Calculated properties

r²SCAN run on orthorhombic Pd2NiTa (Pmmn, #59) finished: formation energy per atom = -0.39 eV per atom